First-principles data

YZn11 (I41/amd, no. 141); r²SCAN; volume-normalized absorption cross section of a small nanosphere in water (400–700 nm) 7.4 μm²/μm³; volume-normalized absorption cross section of a small nanosphere in water (700–1350 nm) 3.2 μm²/μm³
Hf2NbN (Cmmm); r²SCAN; E_f -0.86 eV atom⁻¹
Y2RhSbO7 (Imma), at 600 K; r²SCAN; phonon frequency below which 50% of the heat is carried for a grain size of 100 nm 78 cm^-1; phonon frequency below which 90% of the heat is carried for a grain size of 100 nm 285 cm^-1
Rh3IrAl4 (Pmmm); r²SCAN; avg. Im ε_inter for λ from 800 to 2500 nm 21
BaPtAs2 (Cmcm, no. 63), (110) facet, Ba-terminated, with As beneath; r²SCAN; surface energy γ 0.68 J/m^2
TlNbOF4 (C2, no. 5), (100) facet, slab thickness = 9.3 Å; r²SCAN; surface ionisation energy 8.29 eV
RbMn2PuI8 (P-3, no. 147); r2SCAN+U; Mn quadrupolar coupling constant C_Q (absolute value) 23.3 MHz; position of the highest-frequency peak in the manganese NQR spectrum 6.99 MHz
ZrSiSe/ML BiOI contact; r2SCAN+rVV10; unrelaxed work of adhesion 0.232 J/m^2; interfacial separation d_int 3.608 Å; work function Φ of the contact 4.901 eV; shift of the vacuum level caused by the 2D overlayer -0.033 eV
Ba2CuSi3 (Fmmm, no. 69); r²SCAN; E_f -0.50 eV atom⁻¹
Nb3MoRu2 (Cmmm, no. 65); HSE06; computed E_gap 0.00 eV
CaZnSi (P-6m2, no. 187); PBEsol; DOS within ~0.2 eV of E_F 0.428 states/eV per atom; mean Fermi velocity ⟨v_F⟩ 4.921 10⁵ m/s; VRH shear modulus G 40.81 GPa; Young's modulus E in the Hill approximation 99.55 GPa; C11 151.3 GPa; C12 40.23 GPa
Lu15YO24 (C2, no. 5); r²SCAN; average electron effective mass 0.46 m0